Calculated properties

According to PBEsol+D3, zinc-blende AlP (F-43m) has a cell volume V (Z = 4) of 162.0 Å³ and a volume per atom of 20.25 Å³. According to CHGNet 0.3.0 (machine-learned potential), NaCuSe (#129) has a volume of the unit cell (Z = 2) of 115.0 Å³. According to DFT-PBEsol, In2Al6P5As3 (P3m1) has a unit cell volume (16 atoms) of 360.4 Å³. According to DFT (r2SCAN), Rb2BaCr2O8 (#166) has a unit-cell volume (hexagonal axes) of 647.4 Å³ and a number of atoms in the cell of 39. According to DFT (LDA), mercury(I) oxide (Hg2O) (#224) has a volume of the conventional unit cell of 130.9 Å³, a number of formula units Z of 2 and a volume per atom of 21.81 Å³. At the r²SCAN+U+rVV10 level, CrNbO5 (#85) shows a cell volume V (Z = 2) of 178.1 Å³ and a volume per atom of 12.72 Å³. At the DFT-PBEsol level, NbW3 (Immm) shows a volume of the unit cell of 128.5 Å³ and a number of atoms in the cell of 8. At the DFT (r2SCAN) level, Y4NS3 (#139) shows a volume of the conventional unit cell (Z = 2) of 314.9 Å³. According to DFT (r2SCAN), Cs2MnSe2 (#72) has a unit cell volume (Z = 4) of 735.2 Å³ and a volume per atom of 36.76 Å³. At the DFT (r2SCAN) level, cubic barium zirconate (#221) shows a volume of the conventional unit cell (Z = 1) of 74.36 Å³ and a volume per atom of 14.87 Å³. According to PET-OMAD-S (machine-learned potential), PtCu3 (Pm-3m) has a volume of the conventional unit cell (Z = 1) of 49.28 Å³. At the hybrid DFT (HSE06) level, Hf4IrAu (#123) shows a conventional cell volume of 118.0 Å³ and a number of atoms in the cell of 6. According to MACE-MPA-0 (machine-learned potential), Bi4P3Cl3 (#8) has a unit cell volume (20 atoms) of 608.3 Å³. At the DFT-PBE level, CeThP2 (P4/mmm) shows a unit-cell volume (Z = 1) of 99.52 Å³. According to DFT (r2SCAN), ScHfCu (#129) has a unit-cell volume (Z = 2) of 114.3 Å³. According to DFT (LDA), SnGeSi (P3m1) has a conventional cell volume of 293.5 Å³ and a number of formula units Z of 4.